DFT results

Crystal & Symmetry & System & Method & Remark & Result & measured \\
\hline
tetragonal SrHfO3 & I4/mcm & F on O's site, site 8h at 0.2 0.7 0 & DFT-HSE06 & The perfect crystal gains by a distortion that a defect or a carrier set off in another calculation, so it is probably unstable at 0 K, and these numbers are for the undistorted form & (+/0) thermodynamic transition level above the valence band edge 5.72 eV; (+/0) thermodynamic transition level below the conduction band edge 0.00 eV & - \\
Bi2O3 & P-421c & F on O's site, site 8e at 0.18 0.21 0.55 & r²SCAN with HSE06 band edges & - & (+/0) thermodynamic transition level above the valence band edge 2.67 eV; (+/0) thermodynamic transition level below the conduction band edge 0.00 eV & - \\
C$_{14}$H$_{14}$Cl$_{2}$Zr & C2/c & - & r²SCAN+rVV10 & - & size of the Cl NMR quadrupolar coupling C$_{Q}$ 16.4 MHz; highest Cl NQR frequency 9.12 MHz & - \\
tetragonal CaMnNbO$_6$Sr & I-4m2, no. 119 & - & r²SCAN+U & - & formation energy -2.96 eV/atom & - \\
InTe & Fm-3m & - & r²SCAN+rVV10 & - & bulk modulus B$_{0}$ 49 GPa & bulk modulus 69.7 GPa (6-coordinate) \\
CaLiScIn & F-43m & - & DFT-PBEsol & - & formation energy -0.25 eV/atom & - \\
CuHg$_{2}$GaTe$_{4}$ & I-42m & Ni-on-Cu substitution (Ni$_{\mathrm{Cu}}$), substitution level 1/4 & DFT-r2SCAN & - & substitution energy 0.48 eV & - \\
MgZn$_{2}$(AsO$_{4}$)$_{2}$ & P2$_{1}$/c & vanadium-on-Mg substitution & DFT-HSE06 & - & (2+/+) thermodynamic transition level above the valence band edge 1.26 eV; (2+/+) thermodynamic transition level below the conduction band edge 3.63 eV; (+/0) thermodynamic transition level above the valence band edge 3.57 eV; (+/0) thermodynamic transition level below the conduction band edge 1.32 eV & - \\